Compound	Space group	System	Theory	Result
tetragonal AsTiY	P4/nmm	-	r²SCAN	interband imaginary permittivity ε″ at 0.5 eV 24; interband imaginary permittivity ε″ at 0.75 eV 24; interband imaginary permittivity ε″ at 1 eV 20; interband imaginary permittivity ε″ at 1.25 eV 22; interband imaginary permittivity ε″ at 1.5 eV 18; interband imaginary permittivity ε″ at 2 eV 12
tetragonal AgCd2GaTe4	I-42m	(101) surface plane, top layer half a layer of Ag, then Te, from the bulk band edges	r2SCAN+rVV10	surface EA 4.28 eV